First-principles data

compound  space group  system  theory  remark  work function [eV]
Sc₂SiS  -  film with its surfaces parallel to the (11-20) planes, approx. thickness: 7 Å, orientation: {110} (parent cubic basis), substitution: In for outermost Sc  mTASK  doubtful  3.89
monoclinic Co₂TiO₆(11-1)  #14  -  r2SCAN  -  7.11